DFT results

BaIn2O4 (barium indium oxide) [P21/m, #11]; r2SCAN; u_rms(O) along a at 298 K: 0.078 Å; √⟨u_b²⟩ of O at 298 K: 0.090 Å; rms vibrational amplitude of oxygen in the c direction at 298 K: 0.082 Å
ZnSb2F12 [P-1, #2]; r²SCAN+rVV10; u_rms(Zn) along a at 298 K: 0.104 Å; √⟨u_b²⟩ of Zn at 298 K: 0.100 Å; rms vibrational amplitude of zinc in the c direction at 298 K: 0.113 Å; u_rms(Sb) along a at 298 K: 0.097 Å; √⟨u_b²⟩ of Sb at 298 K: 0.094 Å; rms vibrational amplitude of antimony in the c direction at 298 K: 0.101 Å
α-Y2Si2O7; r2SCAN; u_rms(Y) along a at 298 K: 0.074 Å; √⟨u_b²⟩ of Y at 298 K: 0.075 Å; rms vibrational amplitude of yttrium in the c direction at 298 K: 0.073 Å; u_rms(Si) along a at 298 K: 0.063 Å; √⟨u_b²⟩ of Si at 298 K: 0.063 Å; rms vibrational amplitude of silicon in the c direction at 298 K: 0.066 Å
CsDyCdTe3 (cesium dysprosium cadmium telluride) [Cmcm, #63]; r²SCAN+rVV10; u_rms(Cs) along a at 298 K: 0.149 Å; √⟨u_b²⟩ of Cs at 298 K: 0.144 Å; rms vibrational amplitude of cesium in the c direction at 298 K: 0.184 Å; u_rms(Dy) along a at 298 K: 0.103 Å; √⟨u_b²⟩ of Dy at 298 K: 0.134 Å; rms vibrational amplitude of dysprosium in the c direction at 298 K: 0.106 Å
CuC2O2N2H10Cl2 [P-1]; r²SCAN+rVV10; u_rms(O) along a at 298 K: 0.146 Å; √⟨u_b²⟩ of O at 298 K: 0.161 Å; rms vibrational amplitude of oxygen in the c direction at 298 K: 0.133 Å; u_rms(Cl) along a at 298 K: 0.141 Å; √⟨u_b²⟩ of Cl at 298 K: 0.137 Å; rms vibrational amplitude of chlorine in the c direction at 298 K: 0.147 Å
Ca2CoWO6 [P21/c]; r²SCAN+U; u_rms(W) along a at 298 K: 0.058 Å; √⟨u_b²⟩ of W at 298 K: 0.057 Å; rms vibrational amplitude of tungsten in the c direction at 298 K: 0.057 Å; u_rms(O) along a at 298 K: 0.082 Å; √⟨u_b²⟩ of O at 298 K: 0.081 Å; rms vibrational amplitude of oxygen in the c direction at 298 K: 0.082 Å
BaLaGa3O7 (barium lanthanum gallium oxide) [Cmm2, #35]; r2SCAN; u_rms(Ga) along a at 298 K: 0.073 Å; √⟨u_b²⟩ of Ga at 298 K: 0.076 Å; rms vibrational amplitude of gallium in the c direction at 298 K: 0.076 Å; u_rms(O) along a at 298 K: 0.100 Å; √⟨u_b²⟩ of O at 298 K: 0.111 Å; rms vibrational amplitude of oxygen in the c direction at 298 K: 0.090 Å
Cs6K3GaSb4 (cesium potassium gallium antimonide) [P63/mmc, #194]; r²SCAN+rVV10; rms vibrational amplitude of antimony in the c direction at 298 K: 0.155 Å; root mean square atomic displacement (Sb, ⊥ c, 298 K): 0.137 Å
perovskite NdMnO3; r²SCAN+U; u_rms(Nd) along a at 298 K: 0.073 Å; √⟨u_b²⟩ of Nd at 298 K: 0.066 Å; rms vibrational amplitude of neodymium in the c direction at 298 K: 0.068 Å; u_rms(Mn) along a at 298 K: 0.074 Å; √⟨u_b²⟩ of Mn at 298 K: 0.059 Å; rms vibrational amplitude of manganese in the c direction at 298 K: 0.059 Å
BaCa2SbP [P4mm, #99]; r²SCAN+rVV10; rms vibrational amplitude of barium in the c direction at 298 K: 0.125 Å; root mean square atomic displacement (Ba, ⊥ c, 298 K): 0.158 Å; rms vibrational amplitude of calcium in the c direction at 298 K: 0.160 Å; root mean square atomic displacement (Ca, ⊥ c, 298 K): 0.110 Å; rms vibrational amplitude of antimony in the c direction at 298 K: 0.146 Å; root mean square atomic displacement (Sb, ⊥ c, 298 K): 0.116 Å
Tl2TeI2Cl4 [I4/m, #87]; r²SCAN+rVV10; rms vibrational amplitude of chlorine in the c direction at 298 K: 0.182 Å; root mean square atomic displacement (Cl, ⊥ c, 298 K): 0.197 Å
Ba3Al4O9 (barium aluminum oxide) [P-1, #2]; r2SCAN; u_rms(Ba) along a at 298 K: 0.091 Å; √⟨u_b²⟩ of Ba at 298 K: 0.094 Å; rms vibrational amplitude of barium in the c direction at 298 K: 0.095 Å; u_rms(Al) along a at 298 K: 0.080 Å; √⟨u_b²⟩ of Al at 298 K: 0.076 Å; rms vibrational amplitude of aluminum in the c direction at 298 K: 0.078 Å